DFT results

| crystal | symmetry | method | result |
|---|---|---|---|
| sillimanite (Al₂SiO₅) | #62 | r2SCAN meta-GGA | cell volume V (32 atoms) 332.2 Å³ |
| ScGa₂N₃ (scandium gallium nitride) | #38 | DFT (PBEsol) | unit-cell volume 281.9 Å³; number of formula units Z 4 |
| Ba₂Sc₂O₅ (barium scandium oxide) | #123 | DFT (PBEsol) | volume of the unit cell 138.8 Å³; number of formula units Z 1 |
| Ni-In-Sn compound Ni₃In₂Sn₃ | #166 | HISS | unit-cell volume (hexagonal axes, 24 atoms) 450.5 Å³ |